First-principles data

* zinc-blende AlP: r²SCAN+D3(BJ) conventional cell volume 162.7 Å³, number of formula units Z 4
* Th2O2Se (P-3m1): r2SCAN conventional cell volume (20 atoms) 386.8 Å³
* Na2LiMg2In3 (P-4m2): r2SCAN conventional cell volume 181.4 Å³, number of formula units Z 1, volume per atom 22.68 Å³
* Sc2Se2Te (No. 119): PBEsol conventional cell volume 279.1 Å³, number of formula units Z 2
* SrPb2PtO6 (No. 14): r2SCAN conventional cell volume 291.0 Å³, number of formula units Z 2, volume per atom 14.55 Å³
* CuTiMoS4 (No. 74): r2SCAN conventional cell volume 501.8 Å³, number of formula units Z 4
* ScNbO4 (No. 65): PBEsol conventional cell volume (Z = 2) 141.3 Å³
* Bi3Sb2Te2 (C2/m): PBEsol conventional cell volume (Z = 2) 474.6 Å³
* RbTaO2(OH)2 (P31m): PBEsol conventional cell volume (24 atoms) 286.6 Å³, volume per atom 11.94 Å³
* CrZrSbO6 (No. 102): r²SCAN+U conventional cell volume (Z = 2) 207.5 Å³, volume per atom 11.53 Å³
* Hf3ZrS3Se5 (No. 156): PET-OMAD-S+D3(BJ) (machine-learned potential) conventional cell volume 259.7 Å³, number of formula units Z 1, volume per atom 21.64 Å³
* Pd6SnTe2 (I4mm): r2SCAN conventional cell volume (18 atoms) 341.6 Å³
* Y3Ni4As4 (No. 71): r2SCAN conventional cell volume (Z = 2) 362.6 Å³
* L12 CrPt3: LAK conventional cell volume (4 atoms) 61.92 Å³
* BaSrNI (No. 160): SevenNet-l3i5 (machine-learned potential) conventional cell volume (hexagonal axes, Z = 3) 363.5 Å³, volume per atom 30.29 Å³
* BiSbSeTe2 (No. 44): PBE conventional cell volume (20 atoms) 628.1 Å³
* HfGeSn2O8 (Pmm2): r²SCAN+rVV10 conventional cell volume 130.7 Å³, number of formula units Z 1
* ordered In1.5Al0.5O3 (No. 206): r2SCAN conventional cell volume (80 atoms) 953.6 Å³
* Zn3Sn (R-3m): PET-OMat-S (machine-learned potential) conventional cell volume (hexagonal axes, Z = 3) 231.1 Å³
* CaCl2 (No. 164): r²SCAN+D3(BJ) conventional cell volume (3 atoms) 82.60 Å³
* CaSi6N8 (Imm2): PBEsol+D3(BJ) conventional cell volume 344.4 Å³, number of formula units Z 2
* GePb4C5 (R3m): PET-OMAD-S (machine-learned potential) conventional cell volume (hexagonal axes) 511.2 Å³, number of atoms in the cell 30
* Ga5P3As2 (No. 119): PBE conventional cell volume 438.7 Å³, number of formula units Z 2
* CdZnSSe (No. 156): MACE-MPA-0+D3(BJ) (machine-learned potential) conventional cell volume 95.19 Å³, number of formula units Z 1